Calculated properties

a hydrogen-like model (on r2SCAN's band mass) run on InGaN2 [I-42d], Mg on Ga's site (remark: a hydrogen-like estimate) finished: acceptor level above the VBM = 0.04 eV, ionisation energy of the defect's deepest level with respect to the closer band edge = 0.04 eV
r2SCAN, against HSE06's band edges run on olivine-type Mg₂GeS₄, Al replacing Ge (Al_Ge) finished: acceptor level above the VBM = 0.73 eV, ionisation energy of the defect's deepest level with respect to the closer band edge = 0.73 eV
r2SCAN, against HSE06's band edges run on Zn₃BeS₄ [R3m], O replacing S (O_S) finished: acceptor level above the VBM = 3.59 eV, ionisation energy of the defect's deepest level with respect to the closer band edge = 0.24 eV
r2SCAN, against HSE06's band edges run on tetragonal cadmium diphosphide, Ag replacing Cd (Ag_Cd) finished: acceptor level above the VBM = 0.47 eV, ionisation energy of the defect's deepest level with respect to the closer band edge = 0.47 eV, defect-related photoluminescence (PL) peak energy = 1.57 eV, classical energy barrier to non-radiative capture at the defect = 5.96 eV
a hydrogen-like model (on r2SCAN's band mass) run on Cd2P4SiSn [I-4, tetragonal], Tm substituting for Sn (remark: a hydrogen-like estimate) finished: acceptor level above the VBM = 0.03 eV, ionisation energy of the defect's deepest level with respect to the closer band edge = 0.03 eV
a hydrogen-like model (on r2SCAN's band mass) run on Ca₂ZnAsN [P2₁/m], Na replacing Ca (Na_Ca) (remark: a hydrogen-like estimate) finished: acceptor level above the VBM = 0.01 eV, ionisation energy of the defect's deepest level with respect to the closer band edge = 0.01 eV
a hydrogen-like model (on r2SCAN's band mass) run on GaAl₂P₃ [Cc], Mg replacing Ga (Mg_Ga) (remark: a hydrogen-like estimate) finished: acceptor level above the VBM = 0.08 eV, ionisation energy of the defect's deepest level with respect to the closer band edge = 0.08 eV
r2SCAN+rVV10, against HSE06's band edges run on wurtzite ZnS [P63mc], P on S's site finished: acceptor level above the VBM = 0.96 eV, ionisation energy of the defect's deepest level with respect to the closer band edge = 0.96 eV, E_peak of the acceptor emission = 2.20 eV, classical energy barrier to non-radiative capture at the defect = 3.63 eV
r2SCAN, against HSE06's band edges run on Cu2Nb8O21 [C2/m], interstitial Cl finished: acceptor level above the VBM = 0.45 eV, ionisation energy of the defect's deepest level with respect to the closer band edge = 0.45 eV